Calculated properties

When MnRu2 [No. 12] is calculated with r²SCAN with spin–orbit coupling, the magnetic anisotropy constant is 1.52 MJ/m³ and the magnetic anisotropy energy is 0.38 meV per magnetic atom.

We ran r²SCAN with spin–orbit coupling on Ti3TaPd2 [P4/mmm] and found that its magnetic anisotropy constant is 0.29 MJ/m³ and its magnetic anisotropy energy is 0.18 meV per magnetic atom.

We ran r²SCAN with spin–orbit coupling on YMn4Si2 [No. 136] and found that its magnetic anisotropy constant is -0.62 MJ/m³ and its magnetic anisotropy energy is -0.11 meV per magnetic atom.

We ran r²SCAN with spin–orbit coupling on MnBr2 [No. 166] and found that its magnetic anisotropy constant is -0.30 MJ/m³ and its magnetic anisotropy energy is -0.15 meV per magnetic atom.

We ran r²SCAN with spin–orbit coupling on Fe4Ir [No. 87] and found that its magnetic anisotropy constant is -4.38 MJ/m³, its magnetic anisotropy energy is -0.43 meV per magnetic atom and its spin magnetisation is 2.25 T.

When CaMn2Cl6 [No. 12] is calculated with r²SCAN with spin–orbit coupling, the magnetic anisotropy constant is 0.055 MJ/m³, the magnetic anisotropy energy is 0.037 meV per magnetic atom and the spin magnetisation is 0.53 T.

We ran r²SCAN with spin–orbit coupling on MnAsO4 [No. 65] and found that its magnetic anisotropy constant is 1.80 MJ/m³ and its magnetic anisotropy energy is 0.68 meV per magnetic atom.

We ran r²SCAN with spin–orbit coupling on Pd8Pt2Ag [No. 12] and found that its magnetic anisotropy constant is 2.16 MJ/m³, its magnetic anisotropy field is 25 T, its magnetic hardness parameter is 7.49, its bound on the energy product is 10 kJ/m³ and its spin magnetisation is 0.22 T.